DFT results

| crystal | space group | method | EFG tensor eigenvalue V$_{zz}$ for Bi [×10²¹ V/m²] | Bi-site field-gradient asymmetry parameter | unsigned quadrupole coupling constant (QCC) of Bi [MHz] | highest pure quadrupole resonance frequency of bismuth [MHz] |
|---|---|---|---|---|---|---|
| BiAmV$_2$O$_8$ | No. 119 | DFT-r2SCAN | 8.47 | 0.05 | 86.4 | 14.4 |